DFT results

Calculations on orthorhombic CsAgPuTe3 [Cmcm] with r²SCAN+rVV10 yield an E_form of -1.04 eV atom⁻¹.

With DFT-r2SCAN, we obtain for orthorhombic Al5N3PAs [C222_1] an E_form of -0.99 eV atom⁻¹.

With DFT-r2SCAN, we obtain for orthorhombic MgCo2P [Pnma] a magnetization M of 0.00 μB per atom.

Calculations on tetragonal lithium manganese(III) oxide [I4_1/amd] with r²SCAN+U yield an E_hull of 17 meV/atom and a calculated density of 4.22 g cm⁻³. Experimentally, LiMnO2 (orthorhombic, Pmmn) has a density of 4.2 g/cm³.

Calculations on MgZr2Sn [I4/mmm] with MACE-MPA-0 (machine-learned potential) yield a lowest q = 0 optical phonon frequency ν_opt (minus sign if imaginary) of 106.1 cm-1.

Calculations on monoclinic AgInTeS [Cc] with HSE06 with spin–orbit coupling yield a 600 K intrinsic carrier concentration of 3.3e+14 per cm³ and a 900 K intrinsic carrier concentration of 2.7e+16 per cm³.

Calculations on triclinic C15H11NOS2 [P-1] with r²SCAN+rVV10 yield a C44 of 7.8 GPa, a C55 of 5.3 GPa, a C66 of 5.5 GPa, a C14 of -2.0 GPa, a C15 of 1.8 GPa and a C16 of -0.4 GPa.

With DFT-r2SCAN, we obtain for pseudo-hollandite RbCr5Se8 (at a temperature of 600 K) an a-axis phonon thermal conductivity κ_ph of 0.96 W/(m·K), a b-direction phonon thermal conductivity k_ph of 1.9 W/(m·K) and a c-axis lattice thermal conductivity of 0.75 W/(m·K).

With DFT-r2SCAN, we obtain for tetragonal ScMnRh6 [P4/mmm] a modulus of the manganese nuclear quadrupole coupling e²Qq/h of 2.43 MHz and a highest nuclear quadrupole resonance frequency of manganese of 0.730 MHz.

Calculations on the (10-1) face of monoclinic Ba2ZnO3 [C2/c] with DFT-r2SCAN yield a surface energy of 0.62 J/m2.

With DFT-HSE06, we obtain for Rb2MgCdF6 [Fm-3m] a calculated energy gap of 7.38 eV.

With DFT-r2SCAN, we obtain for tetragonal PbNbNO2 [I4cm] an E_form of -1.68 eV atom⁻¹.

With r²SCAN+U, we obtain for tetragonal Mg30NiFeO32 [P4/mmm] a C11 of 311 GPa, a C12 of 95.5 GPa, a C13 of 96.7 GPa, a C33 of 316 GPa, a C44 of 149 GPa and a C66 of 148 GPa.

Calculations on As vacancy in Cd2AsCl2 [P21/c] (in the growth that favours it most) with r²SCAN+rVV10 with HSE06 band edges yield an E_form (E_F at midgap) of 1.77 eV.

With r²SCAN with spin–orbit coupling, we obtain for electrons in Al2GeS [I-42d] a S (300 K, doping 1e+18 cm⁻³) of -421 μV/K, a S (300 K, doping 1e+19 cm⁻³) of -232 μV/K, a S (300 K, doping 1e+20 cm⁻³) of -88 μV/K and a S (300 K, doping 1e+21 cm⁻³) of -27 μV/K.

Calculations on the P-Ti pair (P_Si–Ti_Hf) in tetragonal hafnium silicate [I4_1/amd] with DFT-HSE06 (remark: P_Si–Ti_Hf(-5) may not be converged) yield a (3-/5-) defect level above the top of the valence band of 6.93 eV and a (3-/5-) defect level below the bottom of the conduction band of 0.31 eV.